DFT results

crystal  symmetry  method  remark  highest polar longitudinal frequency [cm-1]
AgP3O8  C2/m  DFT-r2SCAN  has imaginary modes  1310
tetragonal dicopper sulfide (Cu2S)  P4_32_12, no. 96  DFT-r2SCAN  -  326
orthorhombic SrMnO(BO3)  Pnma, no. 62  r2SCAN+U and HSE06  -  1333
tetragonal CsAl(NH2)4  P4/n, no. 85  r2SCAN and r2SCAN+rVV10  -  3559
trigonal AgZnCrF6  P-31c, no. 163  r2SCAN+U and HSE06  -  592
monoclinic strontium tetrafluoroberyllate (SrBeF4)  P2_1/c, no. 14  DFT-r2SCAN  -  956
pyrochlore Lu2V2O7  Fd-3m  PBEsol+U  -  683
orthorhombic CrO(PO4)  Pnma, no. 62  r2SCAN+U and HSE06  -  1189
ilmenite-type LiAsO3  R-3  DFT-r2SCAN  -  779
orthorhombic CsTbZnSe3  Cmcm, no. 63  r2SCAN and r2SCAN+rVV10  -  245